Calculations on the potassium manganese bromide KMn2Br7 [Cmmm] with DFT-HSE06 (remark: not the ground state) yield a theoretical band gap of 0.37 eV.